DFT results

- Ag2Sb [Fm-3m]: DFT-PBEsol minimum optical phonon frequency ω_min at the Γ point (imaginary modes negative) 88.09 1/cm
- ZnBa2SbO6 [Fm-3m]: vdW-DF2 DOS within ~0.2 eV of EF 0.929 states/eV per atom, G_Hill 33.50 GPa, polycrystalline Young's modulus (Hill) 90.46 GPa, elastic stiffness coefficient c11 122.1 GPa, elastic stiffness coefficient c12 89.87 GPa, elastic stiffness coefficient c44 54.43 GPa
- AgBaF4 [Cmcm]: DFT-r2SCAN shortest Ag–F distance 2.10 Å, shortest Ba–F distance 2.68 Å
- CsSm(CO3)2 [C2/c], Mg on Sm's site: r2SCAN with HSE06 band edges (remark: further charges may be stable) zero-phonon line for electron capture in charge state 0 4.06 eV, Franck–Condon shift for electron capture at charge 0 1.31 eV, mean phonon energy ħω for electron capture at q = 0 89 meV, classical electron capture barrier for charge state 0 1.43 eV, luminescence band maximum for radiative capture of an electron by the defect with charge 0 2.75 eV, emission linewidth at 300 K for electron capture by the 0 charge state 0.83 eV
- orthorhombic ZrCaO3, p-type conduction: HSE06 + spin-orbit coupling maximum PF/τ at 300 K 14 ×10¹⁰ W/(m K² s), maximum PF/τ at 600 K 29 ×10¹⁰ W/(m K² s), maximum PF/τ at 900 K 34 ×10¹⁰ W/(m K² s)
- FeRh9Pt2 [P4/mmm]: DFT-r2SCAN bulk modulus 266 GPa
- BiSb3S3 [R-3m], +1% (0001) biaxial strain: HSE06+D3(BJ) calculated energy gap 0.0 eV
- ZnPdTeO6 [P-31c], holes: r2SCAN + spin-orbit coupling maximum PF/τ at 300 K 28 ×10¹⁰ W/(m K² s), maximum PF/τ at 600 K 38 ×10¹⁰ W/(m K² s), maximum PF/τ at 900 K 39 ×10¹⁰ W/(m K² s)
- Ba2ZrO4(110)/AlGaN2(100) [wurtzite (11-20)]: r2SCAN+rVV10 with HSE06 band edges valence band offset Ev(Ba2ZrO4) − Ev(AlGaN2) -0.78 eV, conduction band offset Ec(Ba2ZrO4) − Ec(AlGaN2) -0.55 eV
- HfRu(110)/Ni3P(101) junction, fit 2: r2SCAN+rVV10 work of separation per unit area 4.18 J m⁻², shortest distance across the interface 2.36 Å, contact potential difference Φ(HfRu) − Φ(Ni3P) -0.394 eV
- PtCoMo2 [Pmmm]: DFT-r2SCAN volume per atom 14 Å3/atom
- V3O5 [P-1]: r2SCAN+U mean phonon frequency ⟨ω⟩ for V atoms 298 1/cm, mean phonon frequency ⟨ω⟩ for O atoms 444 1/cm
- Sr2PtRh3 [R-3m]: DFT-r2SCAN mass per unit volume 9.820 g/cc, mean NN distance 2.880 Å, a 5.439 Å, c-axis lattice parameter 13.45 Å, mean Rh-site bond distance (CN = 6) 2.725 Å
- Au6Pd5Ni [Immm]: DFT-r2SCAN ΔHf -0.1 eV atom⁻¹
- LaSb(100)/Tm(0001) junction: r2SCAN+rVV10 work of separation per unit area 1.73 J m⁻², shortest distance across the interface 3.01 Å, contact potential difference Φ(LaSb) − Φ(Tm) 0.35 eV
- MoCuO4-III [P-1], absolute temperature 300 K: DFT-r2SCAN median mean free path of heat carriers 28 nm, median group speed of heat-conducting phonon modes 3.1 km/s, median lifetime of heat-carrying phonons 8.6 ps